Simulation summary

Crystal, Space group, Functional, Remark, Result
Li3Sb, Immm, r²SCAN, -, volume of the unit cell 140.2 Å³; number of atoms in the cell 8; volume per atom 17.52 Å³
Mg4Te5O3, R3, DFT-LDA, -, "cell volume V (hexagonal axes, 36 atoms) 692.8 Å³"
Al3CuNi, P-3m1, r²SCAN, -, conventional cell volume (10 atoms) 139.9 Å³
GaCuMg2Se4, I-42m, PET-OMAD-S (machine-learned potential), -, unit cell volume (16 atoms) 379.6 Å³
CrTi5N6, C2/m, SevenNet-0 (machine-learned potential), not the ground state, cell volume (24 atoms) 227.5 Å³; volume per atom 9.477 Å³
In3PAs2, I-4m2, DFT-LDA, -, unit cell volume 319.0 Å³; number of atoms in the cell 12
OsSe4, C2/m, PET-OMat-S (machine-learned potential), -, unit cell volume (Z = 2) 219.8 Å³; volume per atom 21.98 Å³
VHfO4, R-3m, GGA-PBEsol, -, unit cell volume (hexagonal axes) 173.0 Å³; number of formula units Z 3
In4PN2Sb, P-4m2, GGA-PBEsol, -, conventional cell volume (8 atoms) 174.3 Å³
Li3RbSe2, C2/m, r²SCAN+rVV10, -, conventional cell volume 549.6 Å³; number of formula units Z 4
NbTaN2, P-3m1, PET-OMAD-S (machine-learned potential), -, volume of the conventional unit cell 42.68 Å³; number of formula units Z 1; volume per atom 10.67 Å³
LiBCO4, I-4, r²SCAN, -, cell volume 105.7 Å³; number of atoms in the cell 14; volume per atom 7.550 Å³
ordered Hf0.5Zr0.5Se2, R-3m, GGA-PBEsol, -, volume of the conventional unit cell (hexagonal axes) 378.7 Å³; number of atoms in the cell 18
KRbS, Pnma, r²SCAN, -, volume of the unit cell 390.0 Å³; number of formula units Z 4
SnBa4SiS8, Pm, PET-OMat-S (machine-learned potential), -, unit cell volume 414.3 Å³; number of formula units Z 1
BiIn4Sb2Se, I-42m, HSE, -, unit cell volume 573.7 Å³; number of formula units Z 2
CaSrBa2O4, P4/mmm, SevenNet-0 (machine-learned potential), -, volume of the unit cell 154.7 Å³; number of atoms in the cell 8
In2Ti3, R-3m, DFT-LDA, -, unit cell volume (hexagonal axes) 266.8 Å³; number of atoms in the cell 15; volume per atom 17.79 Å³
Ta3Lu2N4, P6_3/mmc, r²SCAN, -, volume of the unit cell 226.4 Å³; number of atoms in the cell 18
Zn2CdMg3Te6, Pm, SevenNet-l3i5 (machine-learned potential), -, unit cell volume 398.1 Å³; number of atoms in the cell 12
CuAg2NTe4, I-42m, GGA-PBEsol, -, cell volume (16 atoms) 400.0 Å³; volume per atom 25.00 Å³
Cd2ZnTe3, P3m1, PET-MAD-S 1.6+D3(BJ) (machine-learned potential), -, conventional cell volume (Z = 1) 193.5 Å³
ZnGaCu, P4/nmm, optB86b-vdW, -, unit-cell volume (Z = 2) 95.23 Å³; volume per atom 15.87 Å³
Pu4As3P, Pm-3m, TM, -, volume of the conventional unit cell 189.0 Å³; number of formula units Z 1; volume per atom 23.63 Å³
BiCuO3, R-3c, GGA-PBE, -, cell volume (hexagonal axes) 410.5 Å³; number of formula units Z 6; volume per atom 13.68 Å³
MgHfZn2, R3m, r²SCAN, -, "cell volume (hexagonal axes, 204 atoms) 3625 Å³"
Zn2CuNaH6, Fm-3m, RPBE, -, cell volume V (Z = 4) 389.9 Å³; volume per atom 9.748 Å³
SnMg3S2Te2, P4/mmm, PET-OMat-S (machine-learned potential), -, unit cell volume (Z = 1) 197.1 Å³
Ta3V2Re6Si, Cmmm, N12, -, volume of the conventional unit cell 353.5 Å³; number of atoms in the cell 24
In2Ga6Te3Se5, P3m1, PBE+D3(BJ), -, unit cell volume 443.6 Å³; number of atoms in the cell 16
InGa6As2Sb5, R3m, GGA-PBEsol, -, "unit cell volume (hexagonal axes, 42 atoms) 1164 Å³"
Ni6Pt2Fe6CoMn, Cm, r²SCAN, -, unit cell volume (Z = 2) 385.6 Å³